Simulation summary

the (10-10) SnCu3 surface (No. 194) (4.8 Å thick) was studied in r2SCAN, where its surface energy equals 0.84 J/m2.